Simulation summary

| Formula | Space group | Case | experimental value | Functional | Remark | Result |
|---|---|---|---|---|---|---|
| RuGeSi(001) surface | P4/nmm | 10.7 Å film | - | DFT (PBEsol) | - | surface energy per unit area 1.20 J/m² |
| Co3AsP | P1 | - | - | r²SCAN+rVV10 | - | calculated VBM–CBM gap 0.00 eV |
| Cs5SbS4Br2 | Amm2 | - | - | r²SCAN+rVV10 shifted to the HSE06 gap | - | n (E ∥ a, λ = 589 nm) 1.85; b-axis refractive index at 589 nm 1.83; c-axis refractive index at 589 nm 1.84 |
| δ-NbN (100) deposited on BaSrTi2O6 (100) [perovskite (110)] | - | - | - | r²SCAN+rVV10 | this method failed a lab check: work of separation | work of separation W_sep 1.51 J/m² |
| Zn4Si2O7(OH)2·H2O | Imm2 | - | - | PBE0 | - | calculated VBM–CBM gap 5.95 eV |
| RbLi2NbS4 | I-42m | - | - | r²SCAN+rVV10 | - | Rb 4p orbital occupancy per atom 6.0; Rb 4p-band center vs. VBM (occupied states) -9.24 eV; Nb 4d orbital occupancy per atom 3.8; S 3p orbital occupancy per atom 4.8; S 3p-band center vs. VBM (occupied states) -1.47 eV |
| β-Ta | P42/mnm | - | Ta (Im-3m): mean surface energy = 2.5 J/m² (solid at melting point) | r2SCAN meta-GGA | - | equilibrium crystal shape (ECS) elongation 1; ECS flatness 1.02; area fraction of the dominant facet family in the Wulff shape 27 %; ⟨γ⟩_Wulff 2.80 J/m²; formation energy at a particle size of 5 nm 0.387 eV atom⁻¹; sphericity of the equilibrium crystal shape 0.97 |
| Al2SnTe | I-42d | - | - | DFT (PBEsol) | - | elastic Debye temperature θD 252.1 K |
| Zn/Si (111) | - | - | - | r2SCAN meta-GGA | - | interface energy 0.753 J/m² |
| 14H-SiC | - | at 300 K | - | r2SCAN meta-GGA | - | phonon frequency at 50% of cumulative κ_lat (grain size 100 nm) 298 cm^-1; phonon frequency at 90% of cumulative κ_lat (grain size 100 nm) 459 cm^-1 |
| C8H6Br2Cl2CuN4 | P21/c | - | - | r²SCAN+rVV10 | - | average Cu vibrational frequency ωav 168 cm^-1; average C vibrational frequency ωav 852 cm^-1; average N vibrational frequency ωav 714 cm^-1; average H vibrational frequency ωav 1676 cm^-1; average Br vibrational frequency ωav 102 cm^-1; average Cl vibrational frequency ωav 199 cm^-1 |
| ordered LuTa0.5Nb0.5N2O | Pm | - | - | DFT (PBEsol) | - | elastic Debye temperature θD 334.4 K |
| Al2VCr2N5 | R3m | - | - | DFT (PBEsol) | doubtful | degree of spin polarisation around EF -8.35 %; maximum atom-resolved spin moment 2.679 Bohr magnetons |
| KIrSe2 | P-3m1 | - | - | DFT (PBEsol) | - | calculated VBM–CBM gap 0.92 eV |
| Ta4Ge2C | Pbam | - | - | r2SCAN meta-GGA | - | ρλ product along the least favorable axis 23.6 ×10⁻¹⁶ Ω m² |
| BeSiAsP | Cc | V_Be | - | HSE06 hybrid DFT | further charges may be stable | (−1/−2) level relative to the valence band maximum 0.95 eV; (−1/−2) level's depth below the conduction band minimum 0.76 eV |